Y₂Co(SO₄)₂(TeO₃)₂ in No. 2 by r2SCAN+U -> unit cell volume (Z = 1) 286.4 Å³
MoPBr in P-6m2 by PBE+D3(BJ) -> unit-cell volume (Z = 2) 107.1 Å³
IrSBr in No. 59 by r2SCAN+rVV10 -> volume of the unit cell 131.7 Å³, number of formula units Z 2, volume per atom 21.95 Å³
Rb₂TeCl₃I₃ in No. 160 by DFT-PBEsol -> unit-cell volume (hexagonal axes) 1023 Å³, number of atoms in the cell 27
CuPtS₂ in No. 164 by DFT-PBEsol -> unit cell volume (4 atoms) 61.99 Å³, volume per atom 15.50 Å³
Sc₅CuSe₆S₂ in No. 160 by DFT-r2SCAN -> conventional cell volume (hexagonal axes, 42 atoms) 987.3 Å³
Cs₂TlInF₆ in No. 225 by MACE-MPA-0 (machine-learned potential) -> cell volume V 897.6 Å³, number of atoms in the cell 40, volume per atom 22.44 Å³
C₂Si₃ in No. 8 by DFT-PBEsol -> cell volume 234.1 Å³, number of atoms in the cell 20